monoclinic TaNbW (C2/m, no. 12) by r²SCAN → resistivity times mean free path along worst axis 11.0 ×10⁻¹⁶ Ω m²
orthorhombic Zn₂Ga₃Al (Cmmm, no. 65) by r²SCAN → resistivity times mean free path along worst axis 6.25 ×10⁻¹⁶ Ω m²
Ca12Zn5In (Immm) by r²SCAN → resistivity times mean free path along worst axis 41.7 ×10⁻¹⁶ Ω m², spin polarisation of current -5 %
orthorhombic Ba₅P₉ (Fdd2, no. 43) by r2SCAN+rVV10 → resistivity times mean free path along worst axis 230 ×10⁻¹⁶ Ω m²
ZrPd4Sb (Cmmm) by r²SCAN → resistivity times mean free path along worst axis 20.0 ×10⁻¹⁶ Ω m²
monoclinic Ti₄Ta₂Ge₃C₃ (C2/c, no. 15) by r²SCAN → resistivity times mean free path along worst axis 18.1 ×10⁻¹⁶ Ω m²
Cs2PaW3O12 (R-3m) by r²SCAN → resistivity times mean free path along worst axis 44.2 ×10⁻¹⁶ Ω m²
rhombohedral CrMnFe₆ (R3̄m, no. 166) by r²SCAN → resistivity times mean free path along worst axis 13.5 ×10⁻¹⁶ Ω m², spin polarisation of current 39 %
tetragonal AuZn₂ (I4/mmm, no. 139) by r²SCAN → resistivity times mean free path along worst axis 9.35 ×10⁻¹⁶ Ω m²
monoclinic Nb₄Mo₂Sn₃C₃ (C2/c, no. 15) by r²SCAN → resistivity times mean free path along worst axis 26.1 ×10⁻¹⁶ Ω m²
tetragonal NbIrAuZn (P4mm, no. 99) by r²SCAN → resistivity times mean free path along worst axis 19.0 ×10⁻¹⁶ Ω m²
hexagonal Ti₂RhPdAl₂ (P6̄m2, no. 187) by r²SCAN → resistivity times mean free path along worst axis 18.0 ×10⁻¹⁶ Ω m²
monoclinic La₃Pt₂Ga₄ (C2/m, no. 12) by r²SCAN → resistivity times mean free path along worst axis 55.9 ×10⁻¹⁶ Ω m²
orthorhombic ScHf₂P₃ (Pnma, no. 62) by r²SCAN → resistivity times mean free path along worst axis 17.1 ×10⁻¹⁶ Ω m²
orthorhombic tantalum(IV) telluride (Pnma, no. 62) by r2SCAN+rVV10 → resistivity times mean free path along worst axis 79.2 ×10⁻¹⁶ Ω m²
orthorhombic La₃Pt₅Al₆ (Pmmn, no. 59) by r²SCAN → resistivity times mean free path along worst axis 50.4 ×10⁻¹⁶ Ω m²